First-principles data

Within HSE06, Al2GeSe (P-4m2) is found to have a net magnetic moment μ of 0.00 μB/atom.

Within r2SCAN+U shifted to the HSE06 gap, Mo2O2(PO4)(P2O7) (C2/c) is found to have a calculated absorption onset energy minus bandgap of 0.01 eV, an E$_{onset}$ (direct absorption, α = 10/μm) of 0.36 eV, an optical absorption coefficient for vertical transitions at a wavelength of 589 nm of 0.51 per μm and a maximum theoretical PV efficiency for a 0.5-micrometer-thick absorber (direct absorption only) of 1.0 %.

Fe3RhIr6 (P21/m) was studied in r²SCAN, where its Fe-3d N(E$_F$) per eV per Fe atom equals 0.49, its Rh-4d N(E$_F$) per eV per Rh atom equals 0.79 and its Ir-5d N(E$_F$) per eV per Ir atom equals 0.74.

monoclinic Rb₂YAcO₄ (P2/m, #10) was studied in r²SCAN, where its E above hull equals 40 meV per atom, its atomization energy per atom equals 5.37 eV/atom, its volumetric mass density equals 5.95 g/cm³ and its E$_{form}$ (SOC) equals -2.812 eV/atom.

a-La$_{0.58}$Zr$_{0.42}$O$_{1.71}$ was studied in r2SCAN+rVV10 (remark: a learned potential made the glass), where its specific mass equals 5.92 g/cm³.

Within r2SCAN+rVV10, ordered YTe$_{0.25}$Se$_{0.75}$ (Pm$\bar{3}$m) is found to have an imaginary part of the dielectric constant due to interband transitions at 3 eV of 1.2 and an imaginary part of the dielectric constant due to interband transitions at 5 eV of 6.9.

Within r²SCAN, CaMg$_3$Si$_4$O$_{12}$ (C2) is found to have a static ε$_r$ of 7.3.

Within HSE06, the magnesium vacancy in Sr$_2$MgTeO$_6$ (C2/m) is found to have an ε(+/2+) − E$_v$ of 0.65 eV, an E$_c$ − ε(+/2+) of 3.93 eV, an ε(2-/+) − E$_v$ of 0.95 eV and an E$_c$ − ε(2-/+) of 3.64 eV.

CaNi$_2$PaO$_6$ (P2$_1$) was studied in r2SCAN+U, where its net magnetization equals 0.092 T.

Within HSE06, CoRh$_3$Pt$_2$ (C2/m) is found to have a calculated band gap of 0.00 eV.

Within PET-OMat-S (machine-learned potential), Ni$_3$Zn$_2$Al (Cmmm) is found to have a lowest optical phonon frequency at Γ (imaginary shown as negative) of 121.1 cm⁻¹.

Within r2SCAN+rVV10, Sr$_2$Ca$_3$Sb$_3$ (P6$_3$/mcm) is found to have a Ca magnetic moment of 0.06 μB.

Ho$_3$Pd$_4$Ge$_4$ (Immm) was studied in r²SCAN, where its V$_{zz}$ at the Pd nucleus equals -4.35 ×10²¹ V/m², its EFG asymmetry parameter η at the Pd site equals 0.22, its unsigned quadrupole coupling constant (QCC) of Pd equals 69.4 MHz and its highest zero-field quadrupole resonance frequency of the Pd nuclei equals 20.6 MHz.

Within HSE06, K$_2$Zn$_3$(SeO$_3$)$_4$(100) (C2/c) (top layer K, then Se, from the bulk band edges) is found to have a surface electron affinity χ of 0.46 eV.

Within r2SCAN+rVV10, Ag$_2$MnSnSe$_4$ (Pmn2$_1$) is found to have a separation of the two highest valence bands in the VBM spin channel of 0.06 eV.

Within r²SCAN, Zr2NbB6 (P6/mmm) is found to have a worst-axis ρ$_{0λ}$ of 10.3 ×10⁻¹⁶ Ω m².

AuSn$_4$SeS$_2$ (P2/m) was studied in r²SCAN (remark: metallic, and in good metals electrons carry most of the heat), where its B/G ratio equals 2.72, its longitudinal elastic wave velocity (v$_l$) equals 3.54 km s⁻¹, its transverse elastic wave velocity v$_t$ equals 1.76 km s⁻¹, its average sound velocity equals 1.97 km s⁻¹, its Debye temp. equals 203 K and its theoretical minimum κ$_L$ equals 0.47 W m-1 K-1.

Within HSE06 + SOC, electrons in Bi$_2$SeS$_2$ (Immm) is found to have a Seebeck coefficient at 600 K and a carrier concentration of 1e+18 cm⁻³ of -326 μV/K, a Seebeck coefficient at 600 K and a carrier concentration of 1e+19 cm⁻³ of -300 μV/K, a Seebeck coefficient at 600 K and a carrier concentration of 1e+20 cm⁻³ of -145 μV/K and a Seebeck coefficient at 600 K and a carrier concentration of 1e+21 cm⁻³ of -52 μV/K.

Within r2SCAN+U+rVV10, TlMgVCl$_6$ (C2/c) is found to have a net magnetization of 0.096 T.

Within BLYP, Ti$_3$MoIr$_2$ (Cmmm) is found to have an electronic density of states near the Fermi level (within about 0.2 eV) of 0.459 states/eV per atom.

Zn substituting for Ga in InGaAl2O6 (R3m) (1 in 4) was studied in optPBE-vdW (remark: doubtful: it includes the strain energy of another functional's geometry), where its substitution energy equals 2.66 eV.

SrMn$_2$P$_2$ (I4/mmm) was studied in r²SCAN, where its volume per atom equals 19.8 A^3/atom.

Ba$_3$TiIr$_2$O$_9$ (P6$_3$/mmc) was studied in HSE06, where its calculated band gap equals 0.00 eV.

Within r²SCAN, Nb$_2$B (P4$_2$/mnm) is found to have a volume per atom of 15.3 A^3/atom.